Task: estimate the vdW-DF3-opt2 result for rhombohedral LiP$_{2}$Sn$_{2}$ [No. 166].
Answer: unit cell volume (hexagonal axes, 15 atoms) 326.2 Å³

Q: What does PBEsol give for tetragonal AgFePt$_{6}$ [No. 123]?
A: The cell volume (Z = 1) is 118.2 Å³ and the volume per atom is 14.78 Å³.